First-principles data

Ga1 In1 La1 Sn1 (space group Pmmm) was studied in DFT (PBEsol), where its enthalpy of formation equals -0.57 eV per atom.